Task: estimate the DFT-r2SCAN result for PtSc₂Ge (Amm2, no. 38).
Answer: total magnetic moment 0.00 μB per formula unit

Q: What does PBE0 give for Mg8Sc15VO32 (R-3m) (remark: the magnetic order is undecided)?
A: The total magnetic moment is 2.00 μB per formula unit.

Task: estimate the HSEsol result for InAs₃O₉ (P2₁/c, no. 14).
Answer: net magnetic moment 0.00 μB per formula unit

Task: estimate the DFT-r2SCAN result for Fe₂Ca₃Ba₂H₁₃ (R3m, no. 160).
Answer: net magnetic moment 0.95 μB per formula unit

Q: What does r2SCAN+rVV10 give for TlKGeTe₅ (I4/mcm, no. 140)?
A: The net moment is 0.00 μB/formula unit.

Task: estimate the r2SCANh result for MoCs₂F₅ (P4/mmm, no. 123) (remark: not the ground state).
Answer: net moment 3.00 μB/formula unit

Q: What does DFT-r2SCAN give for K2Ni3C14Te4 (P6/m)?
A: The magnetic moment is 0.00 μB/formula unit.

Q: What does WC give for CoRhNi₆ (P4/mmm, no. 123)?
A: The total magnetic moment is 6.70 μB per formula unit.

Task: estimate the DFT-r2SCAN result for Ga₃Ni₁₂Mo₂Sr₂ (R3m, no. 160).
Answer: total magnetic moment per formula unit 0.00 μB

Task: estimate the DFT-r2SCAN result for Fe₂Li₃O₅ (C2/m, no. 12).
Answer: total spin moment 7.0 μB per formula unit

Task: estimate the DFT-r2SCAN result for GdV (P4/nmm).
Answer: magnetic moment per formula unit 7.6 μB

Q: What does DFT-HSE06 give for Al₃Pd₂Co (P4/mmm, no. 123) (remark: other calculations of this phase find no net moment)?
A: The total spin moment per formula unit is 1.34 μB.

Task: estimate the DFT-r2SCAN result for Pd₈MnGe₂ (Cm, no. 8).
Answer: net magnetic moment 0.00 μB/formula unit

Q: What does HSE12s give for Y2FeC2 (C2/m) (remark: other calculations of this phase find no net moment)?
A: The total magnetic moment is 2.04 μB/formula unit.

Task: estimate the DFT-r2SCAN result for Ga₂ZnIr₂Co₂Ni (P4mm, no. 99) (remark: another spin order may be lower).
Answer: net moment per formula unit 2.99 μB

Task: estimate the DFT-r2SCAN result for Sn₂RuMg (P4₂/mnm, no. 136).
Answer: total magnetic moment per formula unit 0.00 Bohr magnetons

Task: estimate the DFT-HSE06 result for MoOCl3 (P-421m).
Answer: net moment per formula unit 0.00 μB

Task: estimate the DFT-r2SCAN result for Al₉Co₈Ti₁₃ (R3m, no. 160) (remark: the magnetic order is undecided).
Answer: total magnetic moment 1.92 μB per formula unit

Q: What does r2SCAN+U give for V₃MgSi₂O₈ (R3̄m, no. 166)?
A: The magnetic moment per formula unit is 0.00 μB.

Task: estimate the DFT-PBEsol result for Fe₄MnV (P6₃mc, no. 186) (remark: doubtful; another spin order may be lower).
Answer: magnetic moment per formula unit 6.97 μB

Task: estimate the r2SCAN+rVV10 result for AuRb₂P (Cmcm, no. 63).
Answer: total magnetic moment 0.00 μB/formula unit

Q: What does LDA (VWN) give for RhNi₃ (Pm3̄m, no. 221)?
A: The magnetic moment is 2.25 μB per formula unit.

Task: estimate the DFT-PBE result for FeTiAs (P6̄2m, no. 189) (remark: other calculations of this phase find no net moment).
Answer: net magnetic moment 1.29 μB/formula unit

Q: What does r2SCAN+rVV10 give for ZnAgCsGeP₄ (I4̄, no. 82)?
A: The total magnetic moment is 0.00 μB per formula unit.

Q: What does DFT-r2SCAN give for CaB₂O₄ (calcium metaborate) (P3̄c1, no. 165)?
A: The total magnetic moment is 0.00 μB/formula unit.

Task: estimate the r2SCAN+U result for MgNiTiO₉P₂ (Pnma, no. 62) (remark: the magnetic order is undecided).
Answer: total magnetic moment per formula unit 2.00 Bohr magnetons

Q: What does DFT-r2SCAN give for Hf2Ta2C2AsP (P3m1)?
A: The total magnetic moment is 0.00 μB per formula unit.

Task: estimate the DFT-PBE result for Mn₂SrN₂ (P3̄m1, no. 164).
Answer: total spin moment per formula unit 0.00 μB

Q: What does DFT-PBEsol give for MnBC (P6̄m2, no. 187) (remark: another spin order may be lower)?
A: The magnetic moment is 3.54 μB/formula unit.

Q: What does DFT-r2SCAN give for Ba2YMn3O8 (P4/mmm) (remark: the magnetic order is undecided)?
A: The net moment per formula unit is 0.00 μB.

Q: What does r2SCAN+rVV10 give for IrP2O5 (C2/c) (remark: the magnetic order is undecided)?
A: The magnetic moment is 0.00 μB per formula unit.

Task: estimate the DFT-r2SCAN result for AgRbO₂ (Cmcm, no. 63).
Answer: net moment 0.00 μB/formula unit